First-principles data

Compound	Space group	System	Theory	Remark	Result	measured
NaAu3Ga	#31	nonmagnetic calculation	DFT (r2SCAN)	-	density 10.75 g/cm³; cohesive energy 3.10 eV/atom; states at Fermi level 0.25 per eV per atom	-
diopside (CaMgSi2O6)	-	-	DFT (r2SCAN)	-	density 3.27 g/cm³; energy above competing phases -16 meV/atom; cohesive energy 6.21 eV/atom	density 3.31 g/cm³ (diopside)
Ag2HgI4	#115	-	r²SCAN+rVV10	-	density 6.25 g/cm³; energy above competing phases 4 meV/atom; cohesive energy 2.13 eV/atom	Ag2HgI4 (I-4): density 6.1 g/cm³ (298 K)
YRu2	#227	nonmagnetic calculation	DFT (r2SCAN)	-	density 9.14 g/cm³; cohesive energy 5.86 eV/atom; states at Fermi level 1.10 per eV per atom	-
Cs4ZrSe4	I-42m	-	DFT (PBE)	-	density 2.78 g/cm³; cohesive energy 3.46 eV/atom	-
Ni3Tl2S2	#166	-	DFT (r2SCAN)	-	density 8.92 g/cm³; energy above competing phases 0 meV/atom; cohesive energy 3.77 eV/atom; states at Fermi level 0.55 per eV per atom	-
AcPaO4	#123	-	DFT (r2SCAN)	-	density 9.81 g/cm³; cohesive energy 7.42 eV/atom	-
MgIr3B2	#180	-	DFT (r2SCAN)	-	density 13.76 g/cm³; energy above competing phases 72 meV/atom; cohesive energy 6.27 eV/atom; states at Fermi level 0.45 per eV per atom	-
Pb2TiTcO6	#28	-	DFT (r2SCAN)	-	density 8.65 g/cm³; cohesive energy 5.38 eV/atom	-
LaCu4Al	#65	-	DFT (r2SCAN)	-	density 7.17 g/cm³; energy above competing phases -4 meV/atom; cohesive energy 4.13 eV/atom; states at Fermi level 0.48 per eV per atom	-
CeRu2Ag	#123	-	DFT (PBE)	-	density 10.44 g/cm³; energy above competing phases 120 meV/atom; cohesive energy 5.17 eV/atom; states at Fermi level 0.96 per eV per atom	-
UAl2	#194	-	DFT (r2SCAN)	-	density 8.28 g/cm³; cohesive energy 4.49 eV/atom; states at Fermi level 0.57 per eV per atom	UAl2 (Fd-3m): density 8.14 g/cm³ (theoretical density)
SrBe3O4	#146	-	DFT (r2SCAN)	-	density 3.62 g/cm³; energy above competing phases 83 meV/atom; cohesive energy 5.98 eV/atom	-
MoBr3	P-62m	-	r²SCAN+rVV10	-	density 4.91 g/cm³; cohesive energy 3.35 eV/atom	MoBr3 (phase not stated): density 4.89 g/cm³
Mg3Co(CN)3	P63/m	-	DFT (r2SCAN)	-	density 2.90 g/cm³; energy above competing phases 401 meV/atom; cohesive energy 4.88 eV/atom	-
K2PdRuO6	#74	-	DFT (r2SCAN)	-	density 4.62 g/cm³; energy above competing phases 139 meV/atom; cohesive energy 3.98 eV/atom; states at Fermi level 0.28 per eV per atom	-
BiCuF6	#1	-	DFT (r2SCAN)	-	density 6.43 g/cm³; energy above competing phases 48 meV/atom; cohesive energy 3.52 eV/atom	-
WIBr2	#63	-	r²SCAN+U	-	density 5.46 g/cm³	-
Pb5Bi2O8	#139	-	r²SCAN+rVV10	-	density 9.26 g/cm³; energy above competing phases 83 meV/atom; cohesive energy 4.11 eV/atom	-
TaTiC2	#123	m/n superlattice, m = 1, n = 1	DFT (PBEsol)	-	density 10.03 g/cm³; mean distance to the nearest neighbour 2.179 Å; lattice constant a 3.099 Å; lattice constant c 4.358 Å; mean distance from Ta to its 6 nearest neighbours 2.187 Å; mean distance from Ti to its 6 nearest neighbours 2.187 Å	-
Os3Ir2Be3B	#38	-	DFT (r2SCAN)	-	density 16.48 g/cm³; cohesive energy 6.52 eV/atom; states at Fermi level 0.47 per eV per atom	-
ScHfBTe	P63mc	-	DFT (r2SCAN)	-	density 7.77 g/cm³; energy above competing phases 231 meV/atom; cohesive energy 5.55 eV/atom; states at Fermi level 0.23 per eV per atom	-
LuGe3	#63	-	DFT (LDA)	-	density 8.84 g/cm³; states at Fermi level 0.31 per eV per atom	-
Fe9Si3O16	#5	-	DFT (r2SCAN)	-	density 5.03 g/cm³; energy above competing phases 54 meV/atom; cohesive energy 5.56 eV/atom	-
LaNi2Si2	#139	-	DFT (r2SCAN)	-	density 6.39 g/cm³; energy above competing phases 101 meV/atom; cohesive energy 5.19 eV/atom; states at Fermi level 0.48 per eV per atom	-
Sc4Hf3Os9	#221	-	DFT (r2SCAN)	-	density 15.45 g/cm³; cohesive energy 7.24 eV/atom; states at Fermi level 0.34 per eV per atom	-
VZr2N3	#139	-	DFT (PBEsol)	not the ground state	density 6.967 g/cm³; mean distance to the nearest neighbour 2.149 Å; lattice constant a 3.141 Å; lattice constant c 13.31 Å; mean distance from the V site to its 6 nearest neighbours 2.210 Å	-
Ca2Hf5O12	#1	nonmagnetic calculation	DFT (PBE)	-	density 8.01 g/cm³; cohesive energy 7.24 eV/atom	-
BiPoI	#164	-	rev-vdW-DF2	-	density 7.60 g/cm³; energy above competing phases 9 meV/atom	-
Sr2CoTaO6	#225	-	DFT (r2SCAN)	-	density 7.25 g/cm³; cohesive energy 6.16 eV/atom	-
Hf2N2Te	#164	-	DFT (r2SCAN)	-	density 10.41 g/cm³; cohesive energy 6.54 eV/atom; states at Fermi level 0.10 per eV per atom	-
AgLaSe2	#14	-	DFT (r2SCAN)	-	density 6.60 g/cm³; energy above competing phases -14 meV/atom; cohesive energy 4.50 eV/atom	-